Simulation summary

- cubic Cu₂ScMg [No. 225]: r2SCAN meta-GGA orientation-averaged linear thermal expansion coefficient α_L(300 K) 15.39 ppm/°C, thermodynamic Grüneisen parameter γ_th at 300 K 1.644, isobaric heat capacity C_p at T = 300 K 97.52 J/(mol K), entropy at 298.15 K 136.64 J/(mol K)
- tetragonal Ga₇IrSr₂ [No. 115]: r2SCAN meta-GGA energy above the convex hull 82 meV atom⁻¹, cohesive energy 3.53 eV per atom, DOS at the Fermi level 0.42 per eV per atom, bare electronic specific heat coefficient γ 9.8 mJ/(mol K²), volumetric mass density 7.06 g/cm^3, heat of formation with spin-orbit effects included -0.468 eV per atom